Computed values

Q: What does r²SCAN give for beta1-Cu₃Al (Fm3̄m, No. 225) (+1.5% uniaxial strain along [111], other dimensions held) (remark: without LO-TO splitting)?
A: The ω_max(Γ) is 298 cm^-1.

Q: What does r²SCAN give for Pd2CuSn2 (P-3m1) (on the lattice of Pd2AgSn2)?
A: The mean nearest-neighbour (NN) spacing is 2.712 Å and the ⟨d_NN⟩ (Cu site, 6-fold coordination) is 2.781 Å.

Q: What does r2SCAN + SOC give for CsAgScCl5 (C2/c)?
A: The spin-orbit-induced spin splitting in the valence band is 0.00 meV, the linear spin-splitting coefficient for holes is 0.00 eV Å, the spin-splitting energy ΔE (CB) is 0.00 meV and the conduction-band spin-splitting constant α is 0.00 eV Å.

Q: What does HSE06 give for CrAl2S4 (P-1)?
A: The net magnetization is 0.0 μ_B/atom.

Task: estimate the r²SCAN result for Y₄PdAl₃ (P4/mmm, No. 123).
Answer: interband contribution to ε_2 at 0.5 eV 25, interband contribution to ε_2 at 0.75 eV 31, interband contribution to ε_2 at 1 eV 38, interband contribution to ε_2 at 1.25 eV 28, interband contribution to ε_2 at 1.5 eV 29 and interband contribution to ε_2 at 2 eV 27

Q: What does r²SCAN give for SrRhV2O8 (P-3m1)?
A: The T_CW is 248 K.

Task: estimate the r²SCAN result for Ag5SbSe4 (Cmc21).
Answer: m_e* 0.16 m₀

Task: estimate the r2SCAN+rVV10 result for ZnNiTe (R3m, No. 160).
Answer: ΔE_f -0.3 eV/atom

Task: estimate the r²SCAN result for a (101) slab of YMn₂Si₂ (I4/mmm, No. 139) (terminated by half a layer of Y over Mn).
Answer: surface energy γ 1.9 J m-2

Q: What does r²SCAN give for Hf₅Mn₄Zn (P4/mmm, No. 123)?
A: The log-log slope of magnetic moment versus volume is 1.17 and the bulk modulus is 113 GPa.

Q: What does PBEsol give for BaCa₂Pb₃S₆ (C2/m, No. 12)?
A: The one-third of the trace of the high-frequency dielectric tensor is 7.753 and the static refractive index n(0) averaged over directions is 2.784.

Q: What does r2SCAN+U and HSE06 give for MnCr2TiO6 (R3)?
A: The elastic stiffness C15 is 2.5 GPa.

Q: What does r²SCAN give for Ti₃MoN₄ (Pm3̄m, No. 221)?
A: The incompressibility is 312 GPa.

Q: What does Meep, on r2SCAN give for ErZr₂TaRu₄ (P4/mmm, No. 123)?
A: The wire-grid PER at 365 nm is 43.7 dB and the wire-grid transmittance T at λ = 365 nm is 62 %.

Q: What does r2SCAN+rVV10 give for Au₂P₂S₆ (C2/m, No. 12)?
A: The elastic stiffness C44 is 10.0 GPa, the elastic stiffness C55 is 5.5 GPa, the elastic stiffness C66 is 14.4 GPa, the elastic stiffness C15 is 1.8 GPa, the elastic stiffness C25 is -2.4 GPa and the elastic stiffness C35 is -0.1 GPa.

Task: estimate the r2SCAN+U result for YVF₅ (C2/c, No. 15).
Answer: elastic stiffness C44 36.2 GPa, elastic stiffness C55 68.2 GPa, elastic stiffness C66 17.3 GPa, elastic stiffness C15 73.7 GPa, elastic stiffness C25 -26.5 GPa and elastic stiffness C35 -24.3 GPa

Task: estimate the HSE06 result for the Se_Cd defect in HgCd₃Se₄ (P4̄3m, No. 215).
Answer: double donor level (1+/2+) above E_v 0.27 eV, double donor level (1+/2+) below E_c 0.80 eV, donor level (0/1+) above E_v 0.43 eV and donor level (0/1+) below E_c 0.64 eV

Task: estimate the r²SCAN result for Ta₄Co₅ (I4/mmm, No. 139).
Answer: density of states at the Fermi level with spin-orbit coupling 0.46 per eV per atom and atomization energy per atom with SOC 5.97 eV/atom

Q: What does r2SCAN+rVV10 shifted to the HSE06 gap give for BaAg₂SiTe₂Se₂ (C2, No. 5)?
A: The refractive index along a* (λ = 589 nm) is 2.89, the real part of the refractive index for E ∥ b at 589 nm is 3.12 and the refractive index along the c axis at 589 nm is 3.17.

Task: estimate the r²SCAN result for Cs₂NaMn(CN)₆ (P2₁/c, No. 14).
Answer: magnetic moment at the Mn site 1.64 Bohr magnetons

Q: What does r²SCAN give for LaMgZn2Ge2 (P-3m1)?
A: The real permittivity ε′ at 633 nm is 2.0 and the ε″(633 nm) is 21.

Task: estimate the r2SCAN+rVV10 result for NaOsCl6 (P42/m).
Answer: m_e* 7.70 m₀

Task: estimate the HISS result for a (001) film of Au2Ga5 (about 10 Å thick (on the ordered crystal's own axes), with Hg for the outermost Au).
Answer: calculated E_gap 0.0 eV

Task: estimate the r2SCAN+rVV10 shifted to the HSE06 gap result for KOsCl6 (C2/c).
Answer: calculated absorption edge offset above E_g 0.10 eV, threshold energy for direct absorption of 10 per micrometer 2.46 eV, α at 589 nm (direct transitions only) 0.00 per μm and ideal solar cell efficiency for a 0.5 μm thick absorber with direct absorption only 16.0 %